We ran PBEsol+DMFT on wolframite-type InVO4 [P2/c] and found that its maximum PM-phase persistent d-shell moment is 0.000 Bohr magnetons and its largest equal-time local magnetic moment of any d shell is 1.453 Bohr magnetons.
When AgNiLa2 [P4/mmm, tetragonal] is calculated with PBEsol+DMFT, the maximum PM-phase persistent d-shell moment is 0.104 Bohr magnetons, the largest equal-time local magnetic moment of any d shell is 1.036 Bohr magnetons and the mass enhancement m*/m is 1.121.